First-principles data

monoclinic intermetallic Ba6NiPt2 (C2/m, #12) was studied in r2SCAN+rVV10, where its layer spacing in the crystal equals 7.36 Å and its shortest contact between layers equals 4.79 Å. Within r2SCAN+rVV10, monoclinic Ba4NP (P2/m, #10) is found to have a layer spacing in the crystal of 7.80 Å and a shortest contact between layers of 5.14 Å. Within r2SCAN+rVV10, monoclinic hafnium titanium sulfide (HfTiS6) (Pm, #6) is found to have a layer spacing in the crystal of 8.83 Å and a shortest contact between layers of 3.62 Å.